Simulation summary

r²SCAN gives Cd1 K2 Se4 Si1 (space group I4̄2m) an average volume per atom of 32 Å3/atom.
r²SCAN+U predicts that the europium molybdenum fluoride EuMoF₆ (space group R3̄) has an imaginary dielectric function ε2 (interband only) at 3 eV of 0.00 and an imaginary dielectric function ε2 (interband only) at 5 eV of 0.13.
HSE06 predicts that a sheet of AsS2 has a calculated largest eigenvalue gap in the neighborhood of the Fermi level of 2.635 eV and a calculated E_LUMO − E_HOMO of 2.635 eV.
r²SCAN gives Sc₃Mg₃Pd₂ intermetallic (space group P6̄2m) a net magnetization of 0.0 μB/atom.